Calculated properties

With r2SCAN with spin–orbit coupling, we obtain for conduction electrons in In2ZnSe2S2 (space group P1) a 600 K Seebeck coefficient when doped to 1e+18 carriers per cubic centimeter of -370 μV/K, a 600 K Seebeck coefficient when doped to 1e+19 carriers per cubic centimeter of -184 μV/K and a 600 K Seebeck coefficient when doped to 1e+20 carriers per cubic centimeter of -60 μV/K. With r2SCAN with spin–orbit coupling, we obtain for hole carriers in Cu2Mg2Ca3As4 (space group P-3m1) (remark: The undoped crystal's own electrons and holes change the coefficient by 10 μV/K or more up to 10¹⁸ per cm³ at 600 K and up to 10¹⁹ at 900 K, and the second set's often at heavier doping and lower temperature too. Those values hang on the gap, and on giving electrons and holes the same relaxation time. r2SCAN usually makes a gap too narrow. HSE06 gives these bands a gap of 0.87 eV) a 600 K Seebeck coefficient when doped to 1e+18 carriers per cubic centimeter of 418 μV/K, a 600 K Seebeck coefficient when doped to 1e+19 carriers per cubic centimeter of 305 μV/K and a 600 K Seebeck coefficient when doped to 1e+20 carriers per cubic centimeter of 124 μV/K. With r2SCAN with spin–orbit coupling, we obtain for conduction electrons in TiMg2GeN4 (space group Pmn21) a 600 K Seebeck coefficient when doped to 1e+18 carriers per cubic centimeter of -639 μV/K, a 600 K Seebeck coefficient when doped to 1e+19 carriers per cubic centimeter of -441 μV/K, a 600 K Seebeck coefficient when doped to 1e+20 carriers per cubic centimeter of -248 μV/K and a 600 K Seebeck coefficient when doped to 1e+21 carriers per cubic centimeter of -98 μV/K. Calculations on hole carriers in Li2PtO6H6 (space group P-3) with r2SCAN with spin–orbit coupling (remark: The holes are so heavy that they may hop rather than move in bands, which the calculation assumes) yield a 600 K Seebeck coefficient when doped to 1e+18 carriers per cubic centimeter of 841 μV/K, a 600 K Seebeck coefficient when doped to 1e+19 carriers per cubic centimeter of 643 μV/K, a 600 K Seebeck coefficient when doped to 1e+20 carriers per cubic centimeter of 444 μV/K and a 600 K Seebeck coefficient when doped to 1e+21 carriers per cubic centimeter of 242 μV/K.